DFT results

Ag$_3$Sb in contact with Si (110) by r2SCAN with HSE06 band edges (remark: this method failed its lab check) -> n-type barrier height 0.72 eV, p-type barrier height 0.40 eV
ordered Mg$_{0.25}$Cd$_{0.75}$Te in I-42m, no. 121 by DFT (PBEsol) -> theoretical energy gap 1.1 eV
P2$_1$ HfZrO$_4$ (001) [ferroelectric hafnia (100)]/Ia-3 Sc$_2$O$_3$ (100) junction by r2SCAN+rVV10 with HSE06 band edges -> barrier height for holes going from HfZrO$_4$ to Sc$_2$O$_3$ -0.326 eV, barrier height for electrons going from Sc$_2$O$_3$ to HfZrO$_4$ -0.291 eV
In$_8$Ga$_3$Bi$_2$ in C2/m, no. 12 by DFT (r2SCAN) -> In 5s orbital occupancy per atom 1.3, centroid of the occupied In 5s PDOS (E$_F$ = 0) -4.72 eV, In 5p orbital occupancy per atom 1.7, centroid of the occupied In 5p PDOS (E$_F$ = 0) -3.57 eV, Ga 4s orbital occupancy per atom 1.2, centroid of the occupied Ga 4s PDOS (E$_F$ = 0) -5.73 eV
BaAsF in Cmcm, no. 63, mobile electrons by r2SCAN + spin-orbit coupling (remark: The undoped crystal's own electrons and holes change the coefficient by 10 μV/K or more up to 10²¹ per cm³ at 300 K, up to 10²¹ at 600 K and up to 10²¹ at 900 K, and the second set's often at heavier doping and lower temperature too. Those values, of which some even have their sign reversed, hang on the overlap, and on giving electrons and holes the same relaxation time. r2SCAN can close a real gap. HSE06 gives these bands no gap) -> (S²σ/τ)_max at T = 300 K 0.92 ×10¹⁰ W/(m K² s)
Fm-3m AgCl (111)/R-3m Bi$_2$Te$_2$Se (0001) interface by r2SCAN+rVV10 -> work per unit area to separate the interface into two free surfaces 0.429 J/m2, shortest nearest-neighbour distance across the interface 2.83 Å, interface dipole 1.69 eV
ZnP4O11 in P-1 by DFT (r2SCAN) -> ΔE$_{hull}$ 0.0 meV atom⁻¹, cohesive energy E$_c$ 5.07 eV per atom, theoretical density 3.05 g/cm^3
W$_2$Si in P-3m1, no. 164, on the lattice of W2Al by BEEF-vdW -> density of states N(E) averaged over approximately E$_F$ ± 0.2 eV 0.723 states/eV per atom, mean magnitude of the group velocity on the Fermi surface 6.015 10⁵ m/s, directionally averaged bare plasma frequency 7.238 eV, free-carrier plasma energy in the ab plane 6.782 eV, ħω_p,c 8.073 eV, product of resistivity and electron mean free path, averaged over directions 6.424 10⁻¹⁶ Ω m²
ZrSnS3 in Pnma, S vacancy, site 4c at 0.27 0.25 0.22 by r2SCAN+rVV10 with HSE06 band edges (remark: further charges may be stable) -> 0–0 transition energy for hole capture starting from charge state +1 0.84 eV, relaxation energy E$_{rel}$ (hole capture, initial charge +1) 0.58 eV, average phonon energy for hole capture in charge state +1 14 meV, S (Huang–Rhys, lower bound) for h⁺ capture at q = +1 41.0, classical energy barrier for hole capture by multiphonon emission at charge +1 0.03 eV
Fm-3m Ag(100) on Fddd RuGa2(111) by r2SCAN+rVV10 (remark: this method failed a lab check: work of separation) -> work per unit area to separate the interface into two free surfaces 2.11 J/m2
HfZrN2 in R-3m, (10-11) surface, ending in half a plane of Hf over N by DFT (r2SCAN) -> tensile surface stress τ averaged over in-plane directions 0.6 N/m
Sm$_3$FeO$_6$ in Cmc2$_1$, no. 36 by r2SCAN+U -> elastic constant C$_{44}$ 52.6 GPa, elastic constant C$_{55}$ 46.5 GPa, elastic constant C$_{66}$ 48.2 GPa
Sr$_2$ZrPbO$_6$ in P2$_1$/c, no. 14 by SevenNet-0 (machine-learned potential) -> transverse acoustic velocity v$_T$ in polycrystalline form 3.100 km/s, θ$_D$ from the mean sound velocity 419.3 K
Cs$_3$AuCl$_2$ in Immm, no. 71 by r2SCAN+rVV10 -> conduction-band effective mass along a 0.53 m_0, electron effective mass along b 1.2 m_0
Ca2SnSiTe6 in P-1 by DFT (r2SCAN) -> theoretical density 4.60 g/cm^3, energy above the convex hull of competing phases 46 meV atom⁻¹, cohesive energy E$_c$ 3.39 eV per atom
CuCd$_2$GaSe$_4$ in I-4, no. 82, -2.4% biaxial strain in the (110) plane by OFR2 -> theoretical E$_g$^dir 0.218 eV